formula	symmetry	theory	conventional cell volume (24 atoms) [Å³]
Ge1 Na2 Se3	No. 36	r2SCAN+rVV10	679.0